DFT results

monoclinic OsBr<sub>6</sub>Cl<sub>2</sub> in P2<sub>1</sub>/c, monoclinic / r²SCAN+rVV10 / hole effective mass m<sub>h</sub>* at 25° from the (100) normal 1.6 m_e / m<sub>h</sub>* along b 2.1 m_e
tetragonal Cs<sub>2</sub>AgAuBr<sub>2</sub>Cl<sub>4</sub> in I4/mmm, tetragonal / r²SCAN+rVV10 / hole effective mass in the ab plane 0.50 m_e / c-axis hole effective mass 0.44 m_e
Hg2CdO2(SeO4) in P-1 / r2SCAN meta-GGA / hole effective mass at 15° from the a axis 1.5 m_e / effective hole mass along a direction 12 degrees from the crystallographic b axis 2.2 m_e / m<sub>h</sub>* (7° from c*) 8.0 m_e
monoclinic C<sub>7</sub>H<sub>8</sub>ClNO<sub>3</sub>S in Cc, monoclinic / r²SCAN+rVV10 / m<sub>h</sub>* (16° from c*) 4.3 m_e / m<sub>h</sub>* along b 8.2 m_e / hole effective mass at 16° from the a axis 19 m_e
rhombohedral BaCa<sub>3</sub>Br<sub>8</sub> in R-3m, rhombohedral / r²SCAN+rVV10 / hole effective mass in the ab plane 2.0 m_e / c-axis hole effective mass 0.69 m_e
triclinic C<sub>3</sub>H<sub>12</sub>B<sub>5</sub>NO<sub>10</sub> in P-1, triclinic / r²SCAN+rVV10 / m<sub>h</sub>* (9° from c) 6.7 m_e / hole effective mass m<sub>h</sub>* at 18° from the (100) normal 13 m_e / hole effective mass m<sub>h</sub>* at 22° to the [110] axis 28 m_e
two-layer pseudowollastonite (CaSiO<sub>3</sub>) in C2/c, monoclinic / r2SCAN meta-GGA / m<sub>h</sub>* (2° from c*) 2.7 m_e / hole effective mass at 2° from the a axis 6.3 m_e / m<sub>h</sub>* along b 6.5 m_e
monoclinic KVTeO<sub>5</sub> in P2<sub>1</sub>/c, monoclinic / r2SCAN meta-GGA / hole effective mass m<sub>h</sub>* at 12° from the (100) normal 1.7 m_e / m<sub>h</sub>* (12° from c) 4.3 m_e